{"compound": "La4Sb3S", "space_group": "P2/c", "method": "r2SCAN+rVV10", "cell volume [Å³]": 518.9, "number of atoms in the cell": 16}
{"compound": "1T-HfS2", "method": "r2SCAN+rVV10", "cell volume V (3 atoms) [Å³]": 66.93}
{"compound": "Zr2P3S", "space_group": "P4mm", "method": "DFT-PBEsol", "volume of the unit cell (6 atoms) [Å³]": 98.34}
{"compound": "BaSrCa2Ti4O12", "space_group": "I4/mmm", "method": "CHGNet 0.3.0 (machine-learned potential)", "volume of the conventional unit cell (40 atoms) [Å³]": 488.9}
{"compound": "Li2ReI6", "space_group": "P-62m", "method": "r2SCAN+rVV10", "cell volume V [Å³]": 588.1, "number of formula units Z": 2}
{"compound": "VNi3P3", "space_group": "Cmcm", "method": "r2SCAN+rVV10", "unit cell volume [Å³]": 341.0, "number of atoms in the cell": 28}
{"compound": "Li5SbO5", "space_group": "C2/m", "method": "DFT-PBE", "volume of the conventional unit cell [Å³]": 228.1, "number of atoms in the cell": 22}
{"compound": "Fe3O3(AsO4)", "space_group": "R3m", "method": "DFT (r2SCAN)", "volume of the conventional unit cell (hexagonal axes) [Å³]": 397.0, "number of formula units Z": 3, "volume per atom [Å³]": 12.03}